Experiment gives URh2Si2 (ThCr2Si2 type, I4/mmm, 10 atoms per cell) a cell volume V of 162 Å³.